Computed values

Within r2SCAN+rVV10 shifted to the HSE06 gap, monoclinic Tl2CeP2S7 in No. 14 is found to have a refractive index at 589 nm (at 17° from c) of 2.24, a refractive index at 589 nm (along b) of 2.32 and a refractive index at 589 nm (at 35° from a) of 2.35.

Within r2SCAN+SOC, n-type conduction in tetragonal CuGaCl4 in No. 112 is found to have a highest power factor over relaxation time (300 K) of 2.8 ×10¹⁰ W/(m K² s), a highest power factor over relaxation time (600 K) of 7.6 ×10¹⁰ W/(m K² s) and a highest power factor over relaxation time (900 K) of 13 ×10¹⁰ W/(m K² s).

A missing cadmium atom (VCd) in pyrite-type CdS2 in No. 205 (at the defect's most favorable μ limit) was studied in r2SCAN with HSE06 band edges (remark: further charges may be stable), where its formation energy with Fermi level in mid gap equals -0.28 eV.

Within r²SCAN, Ce2Ir2Pb in P4/mbm is found to have a reflectance (450 nm) of 58 %, a reflectance (550 nm) of 58 %, a reflectance (633 nm) of 63 % and a reflectance (650 nm) of 62 %.

Fm-3m KCl (100) deposited on Cmcm YBO3 (100) was studied in r2SCAN+rVV10 with HSE06 band edges, where its valence offset (film less substrate) equals -0.623 eV and its conduction offset (film less substrate) equals -1.15 eV.

Within LC-ωPBE, trigonal In6NP2As3 in No. 156 is found to have a computed smallest direct gap of 3.894 eV.

tetragonal BaPb2SnTe4 in No. 123 was studied in r²SCAN, where its lowest optical phonon at the zone centre (negative if imaginary) equals -59.44 cm⁻¹.

Within HSE, S on O's site next to S on O's site in beta-Ga2O3 in C2/m is found to have a metastable transition level above valence band (+3/+2) of 0.41 eV, a metastable transition level below conduction band (+3/+2) of 3.77 eV, a metastable transition level above valence band (+2/+1) of 2.43 eV, a metastable transition level below conduction band (+2/+1) of 1.75 eV, a metastable transition level above valence band (+1/0) of 1.79 eV and a metastable transition level below conduction band (+1/0) of 2.39 eV.

Within r²SCAN, Re substituting for Cu (site 2 of 2) in Cu2ZnSnS4 in I-4 (1 in 8) is found to have a substitution energy of 3.3 eV.

Within r²SCAN, tetragonal Cu3SiS4 in No. 121 is found to have a volume of 17 Å³/atom.

Within r²SCAN, hexagonal ScZrS3 in No. 188 is found to have a mean Bader basin volume (Sc) of 10.2 Å³, a mean Bader basin volume (Zr) of 13.1 Å³ and a mean Bader basin volume (S) of 28.8 Å³.

Within r2SCAN+rVV10, R-3m Ti8C5(01-12) on P63/mmc Ru2B3(10-10) is found to have a work of separation of 4.84 J/m², a shortest distance across of 1.48 Å and a contact potential of -1.28 eV.

tetragonal Y2RuGaC in No. 123 was studied in r²SCAN, where its resistivity times mean free path along worst axis equals 16.5 ×10⁻¹⁶ Ω m².

Within r2SCAN with HSE06 band edges, Be on Al's site in Al2O3 in Pbcn (remark: further charges may be stable) is found to have a unpaired electrons (charge +1) of 0.00, a unpaired electrons (charge 0) of 1 and a unpaired electrons (charge -1) of 0.00.

Eu2FeSbO6 in C2/m was studied in r2SCAN+U, where its states at the Fermi level equals 0.97 per eV per atom.

Within r2SCAN with HSE06 band edges, a missing nitrogen atom (VN) in orthorhombic Zn2TaN3 in No. 36 (Wyckoff position 8b at (0.16, 0.17, 0.38)) is found to have an emission width at 300 K (hole capture at charge 0) of 0.41 eV.